Laboratory data

formula, source, Sommerfeld coefficient [mJ/(mol K²)]
"Ti (P63/mmc, hcp)", lab-measured, 3.32
"Sr14Cu24O41 (linear specific heat term of an insulator, not from free carriers)", lab-measured, 100.3
"In (I4/mmm, A6)", lab-measured, 1.672
Co, lab-measured, 4.74
Pt, lab-measured, 6.69
"LaNi2Cu3 (polycrystal, Haucke compound)", lab-measured, 8.58
"YbCu4.5 (polycrystal, zero field, extrapolated to 0 K, hyperfine term subtracted)", lab-measured, 632
"PrOs4Sb12 (skutterudite, approximate)", lab-measured, 299
Cu, lab-measured, 0.691
Hf, lab-measured, 2.13
Hf2Rh (as-cast), lab-measured, 8.16
Nb0.75Zr0.25 (average of two published measurements), lab-measured, 9.55